* Sr₂RuSnO₆ (space group No. 124): MACE-MPA-0 (machine-learned potential) unit cell volume 264.2 Å³, number of formula units Z 2
* SiO2 (space group C2/m): r2SCAN+rVV10 cell volume (96 atoms) 1611 Å³
* PtCu₂Al (space group No. 123): PET-OMAD-S (machine-learned potential) unit cell volume 51.33 Å³, number of formula units Z 1
* MgSnO₂ (space group No. 11): PET-MAD-S 1.6+D3(BJ) (machine-learned potential) unit-cell volume 125.2 Å³, number of atoms in the cell 8
* Fe6IrAl (space group R-3m): PET-OMat-S (machine-learned potential) volume of the unit cell (hexagonal axes) 294.5 Å³, number of formula units Z 3
* TaVO₄ (space group No. 109): r2SCAN+U volume of the conventional unit cell 800.6 Å³, number of formula units Z 12
* NbVO₄ (space group No. 22): LDA cell volume V (Z = 4) 278.7 Å³
* TiVS₄ (space group No. 109): LDA unit-cell volume (24 atoms) 415.3 Å³, volume per atom 17.30 Å³
* NaNi4H7 (space group I4/mmm): r2SCAN volume of the conventional unit cell 171.8 Å³, number of formula units Z 2
* cesium thiocyanate (space group No. 62): PBE conventional cell volume 461.6 Å³, number of atoms in the cell 16
* Zr₈Fe₃Pt (space group No. 21): PBEsol unit cell volume (24 atoms) 444.5 Å³, volume per atom 18.52 Å³
* Ga₈Se₇S (space group No. 156): PET-MAD-S 1.6+D3(BJ) (machine-learned potential) unit cell volume 383.7 Å³, number of formula units Z 1
* HfIrSi (space group No. 62): r2SCAN cell volume V 188.2 Å³, number of atoms in the cell 12
* ZrPt2SSe5 (space group P3m1): r2SCAN+D3(BJ) unit-cell volume (9 atoms) 199.2 Å³, volume per atom 22.13 Å³
* diarsenic trioxide (space group No. 11): rev-vdW-DF2 conventional cell volume (20 atoms) 314.4 Å³
* Ca₃In₂N₃ (space group No. 139): r2SCAN+rVV10 unit cell volume (Z = 2) 279.0 Å³